Task: estimate the r²SCAN result for the La₂RhIn₈ (1 1 3) surface [P4/mmm, #123] (outermost layer 2 In, subsurface LaIn).
Answer: mean of the two principal surface stresses (tension positive) 0.9 N/m

Task: estimate the r²SCAN result for the Mo₂C (112̄1) surface [P3̄1m, #162] (outermost layer half a layer of C, subsurface 3 Mo).
Answer: mean of the two principal surface stresses (tension positive) 1.8 N/m

Q: What does r²SCAN give for the CuZn₂AlS₄ (1 0 1) surface [I4̄2m, #121] (outermost layer half a layer of Cu, subsurface S)?
A: The mean of the two principal surface stresses (tension positive) is -0.3 N/m.

Q: What does r²SCAN+rVV10 give for the rock-salt PrAs (1 1 0) surface (outermost layer PrAs, subsurface PrAs)?
A: The mean of the two principal surface stresses (tension positive) is 0.9 N/m.

Task: estimate the r²SCAN result for the (100) surface of Ag4CuF5 [I4/m] (ending in F over Ag).
Answer: mean of the two principal surface stresses (tension positive) 0.9 N/m

Task: estimate the r²SCAN result for the 6H-perovskite Ba₃YIr₂O₉ (101̄0) surface (outermost layer 2 Ba (out of Ba₂Ir₂), subsurface 2 O, 2 O, 2 Ir (out of Ba₂Ir₂) and 4 O).
Answer: mean of the two principal surface stresses (tension positive) 0.9 N/m

Task: estimate the r²SCAN result for the Fe₃Ge₄ (2 0 1̄) surface [C2/m, #12] (outermost layer Ge, subsurface Ge and Fe).
Answer: mean of the two principal surface stresses (tension positive) 2.0 N/m

Task: estimate the r²SCAN result for the FeNb₃S₆ (0001) surface [P6₃22, #182] (outermost layer half a layer of Fe, subsurface 3 S).
Answer: mean of the two principal surface stresses (tension positive) -0.3 N/m

Q: What does r²SCAN give for the delta-Ti₃Hg (1 1 0) surface [Pm3̄m, #221] (outermost layer half a layer of TiHg, subsurface 2 Ti)?
A: The mean of the two principal surface stresses (tension positive) is 0.6 N/m.

Q: What does r²SCAN give for the Ba₂MnIr₃O₁₂ (112̄0) surface [R3̄m, #166] (outermost layer half a layer of O, subsurface half a layer of Ir, half a layer of O and Ba₂MnIrO₄)?
A: The mean of the two principal surface stresses (tension positive) is 0.3 N/m.

Q: What does r²SCAN+rVV10 give for the HfTe₄ (1 0 1) surface [P4/mcc, #124] (outermost layer Te, subsurface Te and Hf)?
A: The mean of the two principal surface stresses (tension positive) is 0.2 N/m.

Task: estimate the r²SCAN result for the (10-10) surface of MnFeGe [P-3m1] (ending in FeGe over 2 Mn).
Answer: mean of the two principal surface stresses (tension positive) 2.6 N/m

Q: What does r²SCAN+U give for the (110) surface of VO2 [Pca21] (ending in O over V)?
A: The mean of the two principal surface stresses (tension positive) is 1.9 N/m.

Q: What does r²SCAN give for the YAgSe₂ (0 0 1) surface [P2₁2₁2₁, #19] (outermost layer Se, subsurface YAg, Se and Se)?
A: The mean of the two principal surface stresses (tension positive) is 0.6 N/m.

Q: What does r²SCAN give for the CaRu₂Al₁₀ (1 1 1) surface [Cmcm, #63] (outermost layer half a layer of Ru, subsurface Al)?
A: The mean of the two principal surface stresses (tension positive) is 1.4 N/m.

Task: estimate the r²SCAN result for the RuZn₃ (1 0 1) surface [I4/mmm, #139] (outermost layer half a layer of Zn, subsurface Zn, Zn and Ru).
Answer: mean of the two principal surface stresses (tension positive) 1.8 N/m